First-principles data

With r2SCAN+rVV10, we obtain for NiTiTe₄ (space group #11) (remark: the magnetic order is undecided) a largest atomic moment of 0.26 μB, a magnetisation of 0.03 T, a size of the spin polarisation at Fermi level of 55 % and a lead of parallel spins over the best other order of 1 meV per magnetic atom.
With r²SCAN, we obtain for Y₄Ni₁₇Ru₃ (space group #189) (remark: the magnetic order is undecided) a largest atomic moment of 0.26 μB, a magnetisation of 0.11 T, a size of the spin polarisation at Fermi level of 8 % and a lead of parallel spins over the best other order of -1 meV per magnetic atom.
Calculations on FeGa2Te5 (space group P21/c) with r2SCAN+rVV10 yield a largest atomic moment of 2.74 μB, a magnetisation of 0.00 T, a size of the spin polarisation at Fermi level of 0.00 % and a lead of parallel spins over the best other order of -88 meV per magnetic atom.
With r²SCAN, we obtain for Fe₂Al₅Ge₃ (space group #51) a largest atomic moment of 1.61 μB, a magnetisation of 0.00 T, a size of the spin polarisation at Fermi level of 0.00 % and a lead of parallel spins over the best other order of -94 meV per magnetic atom.
With r²SCAN, we obtain for Ti₄VGe₃ (space group #140) a largest atomic moment of 0.90 μB, a magnetisation of 0.00 T, a size of the spin polarisation at Fermi level of 0.00 % and a lead of parallel spins over the best other order of -27 meV per magnetic atom.
With r²SCAN, we obtain for Ta₃Cu (space group #223) a largest atomic moment of 0.09 μB, a magnetisation of 0.10 T and a size of the spin polarisation at Fermi level of 15 %.
Calculations on HfV2Co (space group R3m) with r²SCAN yield a largest atomic moment of 1.34 μB, a magnetisation of 0.00 T and a size of the spin polarisation at Fermi level of 0.00 %.
Calculations on Sr4Os6O19 (space group I23) with r²SCAN yield a largest atomic moment of 0.61 μB, a magnetisation of 0.00 T and a lead of parallel spins over the best other order of -43 meV per magnetic atom.